r2SCAN run on cubic AuAl5S8 (space group F-43m) finished: one-dimensional rms displacement of Au atoms at 0 K = 0.042 Å, one-dimensional rms displacement of Al atoms at 0 K = 0.053 Å, one-dimensional rms displacement of S atoms at 0 K = 0.048 Å
r2SCAN+rVV10 run on lizardite-2H1 (Mg3Si2O5(OH)4) finished: one-dimensional rms displacement of Mg atoms at 0 K = 0.050 Å, one-dimensional rms displacement of H atoms at 0 K = 0.144 Å, one-dimensional rms displacement of Si atoms at 0 K = 0.041 Å, one-dimensional rms displacement of O atoms at 0 K = 0.056 Å
r2SCAN run on orthorhombic PbUO4 (space group Pbcm) finished: one-dimensional rms displacement of Pb atoms at 0 K = 0.039 Å, one-dimensional rms displacement of U atoms at 0 K = 0.027 Å, one-dimensional rms displacement of O atoms at 0 K = 0.065 Å
r2SCAN+rVV10 run on Cs2NpBr6 (space group Fm-3m) finished: one-dimensional rms displacement of Cs atoms at 0 K = 0.054 Å, one-dimensional rms displacement of Np atoms at 0 K = 0.035 Å, one-dimensional rms displacement of Br atoms at 0 K = 0.057 Å
r2SCAN run on monoclinic Ca4HoO(BO3)3 (space group Cm) finished: one-dimensional rms displacement of Ca atoms at 0 K = 0.049 Å, one-dimensional rms displacement of Ho atoms at 0 K = 0.033 Å, one-dimensional rms displacement of B atoms at 0 K = 0.053 Å, one-dimensional rms displacement of O atoms at 0 K = 0.061 Å
r2SCAN+rVV10 run on trigonal Rb2LuScS4 (space group P-3m1) finished: one-dimensional rms displacement of Rb atoms at 0 K = 0.049 Å, one-dimensional rms displacement of Lu atoms at 0 K = 0.033 Å, one-dimensional rms displacement of Sc atoms at 0 K = 0.048 Å, one-dimensional rms displacement of S atoms at 0 K = 0.051 Å
r2SCAN run on Fe6GaGe (space group P4/mmm) finished: one-dimensional rms displacement of Fe atoms at 0 K = 0.040 Å, one-dimensional rms displacement of Ga atoms at 0 K = 0.038 Å, one-dimensional rms displacement of Ge atoms at 0 K = 0.038 Å
r2SCAN run on ZrSi2 (space group Cmcm) finished: one-dimensional rms displacement of Zr atoms at 0 K = 0.032 Å, one-dimensional rms displacement of Si atoms at 0 K = 0.048 Å
r2SCAN run on orthorhombic TlCuHfSe3 (space group Cmcm) finished: one-dimensional rms displacement of Tl atoms at 0 K = 0.049 Å, one-dimensional rms displacement of Cu atoms at 0 K = 0.053 Å, one-dimensional rms displacement of Hf atoms at 0 K = 0.036 Å, one-dimensional rms displacement of Se atoms at 0 K = 0.042 Å
r2SCAN run on tetragonal Na3RuH7 (space group P42/mnm) finished: one-dimensional rms displacement of Na atoms at 0 K = 0.076 Å, one-dimensional rms displacement of Ru atoms at 0 K = 0.040 Å, one-dimensional rms displacement of H atoms at 0 K = 0.151 Å
r2SCAN+rVV10 run on triclinic ZnGa2Te2Se2 (space group P1) finished: one-dimensional rms displacement of Zn atoms at 0 K = 0.049 Å, one-dimensional rms displacement of Ga atoms at 0 K = 0.045 Å, one-dimensional rms displacement of Te atoms at 0 K = 0.040 Å, one-dimensional rms displacement of Se atoms at 0 K = 0.044 Å
r2SCAN run on rhombohedral NaDyS2 (space group R-3m) finished: one-dimensional rms displacement of Na atoms at 0 K = 0.071 Å, one-dimensional rms displacement of Dy atoms at 0 K = 0.034 Å, one-dimensional rms displacement of S atoms at 0 K = 0.051 Å
r2SCAN+U run on orthorhombic DyNi(SO4)(OH)3 (space group Pnma) finished: one-dimensional rms displacement of Dy atoms at 0 K = 0.034 Å, one-dimensional rms displacement of Ni atoms at 0 K = 0.040 Å, one-dimensional rms displacement of H atoms at 0 K = 0.129 Å, one-dimensional rms displacement of S atoms at 0 K = 0.041 Å, one-dimensional rms displacement of O atoms at 0 K = 0.060 Å
r2SCAN run on orthorhombic SrMgSi (space group Pnma) finished: one-dimensional rms displacement of Sr atoms at 0 K = 0.045 Å, one-dimensional rms displacement of Mg atoms at 0 K = 0.061 Å, one-dimensional rms displacement of Si atoms at 0 K = 0.055 Å
r2SCAN run on orthorhombic EuIrGe2 (space group Cmcm) finished: one-dimensional rms displacement of Eu atoms at 0 K = 0.037 Å, one-dimensional rms displacement of Ir atoms at 0 K = 0.032 Å, one-dimensional rms displacement of Ge atoms at 0 K = 0.043 Å
r2SCAN run on BaLa2O4 (space group Fd-3m) finished: one-dimensional rms displacement of Ba atoms at 0 K = 0.038 Å, one-dimensional rms displacement of La atoms at 0 K = 0.034 Å, one-dimensional rms displacement of O atoms at 0 K = 0.063 Å
r2SCAN run on Y2ZnS4 (space group Pnma) finished: one-dimensional rms displacement of Y atoms at 0 K = 0.042 Å, one-dimensional rms displacement of Zn atoms at 0 K = 0.049 Å, one-dimensional rms displacement of S atoms at 0 K = 0.052 Å
r2SCAN run on double perovskite Gd2MgIrO6 finished: one-dimensional rms displacement of Gd atoms at 0 K = 0.032 Å, one-dimensional rms displacement of Mg atoms at 0 K = 0.047 Å, one-dimensional rms displacement of Ir atoms at 0 K = 0.025 Å, one-dimensional rms displacement of O atoms at 0 K = 0.055 Å
r2SCAN run on Ir3Si2 (space group P-3m1) finished: one-dimensional rms displacement of Ir atoms at 0 K = 0.027 Å, one-dimensional rms displacement of Si atoms at 0 K = 0.044 Å
r2SCAN+rVV10 run on monoclinic NiGeSe3 (space group C2/m) finished: one-dimensional rms displacement of Ni atoms at 0 K = 0.045 Å, one-dimensional rms displacement of Ge atoms at 0 K = 0.043 Å, one-dimensional rms displacement of Se atoms at 0 K = 0.045 Å
r2SCAN run on tetragonal YNiB4 (space group I4/mmm) finished: one-dimensional rms displacement of Y atoms at 0 K = 0.035 Å, one-dimensional rms displacement of Ni atoms at 0 K = 0.037 Å, one-dimensional rms displacement of B atoms at 0 K = 0.054 Å
r2SCAN run on cubic Co4MnSe8 (space group F-43m) finished: one-dimensional rms displacement of Co atoms at 0 K = 0.041 Å, one-dimensional rms displacement of Mn atoms at 0 K = 0.043 Å, one-dimensional rms displacement of Se atoms at 0 K = 0.040 Å
r2SCAN run on ErPdTl (space group P-62m) finished: one-dimensional rms displacement of Er atoms at 0 K = 0.037 Å, one-dimensional rms displacement of Pd atoms at 0 K = 0.041 Å, one-dimensional rms displacement of Tl atoms at 0 K = 0.034 Å
r2SCAN run on half-Heusler ScPdSb (space group F-43m) finished: one-dimensional rms displacement of Sc atoms at 0 K = 0.045 Å, one-dimensional rms displacement of Pd atoms at 0 K = 0.037 Å, one-dimensional rms displacement of Sb atoms at 0 K = 0.034 Å
r2SCAN+rVV10 run on orthorhombic C13H14Cl2CoN2 (space group Imm2) finished: one-dimensional rms displacement of N atoms at 0 K = 0.069 Å, one-dimensional rms displacement of H atoms at 0 K = 0.140 Å, one-dimensional rms displacement of Co atoms at 0 K = 0.055 Å, one-dimensional rms displacement of C atoms at 0 K = 0.068 Å, one-dimensional rms displacement of Cl atoms at 0 K = 0.068 Å
r2SCAN run on α-EuB2O4 finished: one-dimensional rms displacement of Eu atoms at 0 K = 0.036 Å, one-dimensional rms displacement of B atoms at 0 K = 0.056 Å, one-dimensional rms displacement of O atoms at 0 K = 0.063 Å
r2SCAN run on tetragonal Ba2AuScO4 (space group P4/mmm) finished: one-dimensional rms displacement of Ba atoms at 0 K = 0.037 Å, one-dimensional rms displacement of Au atoms at 0 K = 0.035 Å, one-dimensional rms displacement of Sc atoms at 0 K = 0.040 Å, one-dimensional rms displacement of O atoms at 0 K = 0.064 Å
r2SCAN run on Ba2B2O5 (space group P21/c) finished: one-dimensional rms displacement of Ba atoms at 0 K = 0.039 Å, one-dimensional rms displacement of B atoms at 0 K = 0.056 Å, one-dimensional rms displacement of O atoms at 0 K = 0.066 Å
r2SCAN run on orthorhombic NdOF (space group Pnma) finished: one-dimensional rms displacement of Nd atoms at 0 K = 0.032 Å, one-dimensional rms displacement of O atoms at 0 K = 0.054 Å, one-dimensional rms displacement of F atoms at 0 K = 0.068 Å
r2SCAN run on thiospinel CuTi2S4 (space group Fd-3m) finished: one-dimensional rms displacement of Cu atoms at 0 K = 0.046 Å, one-dimensional rms displacement of Ti atoms at 0 K = 0.050 Å, one-dimensional rms displacement of S atoms at 0 K = 0.049 Å
r2SCAN+rVV10 run on CsCl-type BaSe finished: one-dimensional rms displacement of Ba atoms at 0 K = 0.046 Å, one-dimensional rms displacement of Se atoms at 0 K = 0.047 Å
r2SCAN run on orthorhombic Ca3MoN4 (space group Pmn21) finished: one-dimensional rms displacement of Ca atoms at 0 K = 0.048 Å, one-dimensional rms displacement of Mo atoms at 0 K = 0.033 Å, one-dimensional rms displacement of N atoms at 0 K = 0.058 Å